| formula | space group | functional | total spin moment M_spin with spin–orbit coupling (SOC) [μB per formula unit] |
|---|---|---|---|
| BiPd4La | F-43m | r²SCAN | 0.00 |
| RhHfY | C2/m | r²SCAN | 0.38 |
| K4LiPu3O12 | Im-3m | r²SCAN | 2.80 |
| Au3SrBa7 | Cm | r2SCAN+rVV10 | 0.60 |
| Y3RuBi | P21/m | r2SCAN+rVV10 | 0.20 |
| AuLaCa2 | Pnma | r²SCAN | 0.20 |
| Sr2IO6 | P4/mnc | r²SCAN | 1.00 |
| Al2Hf3N | P4132 | r²SCAN | 0.22 |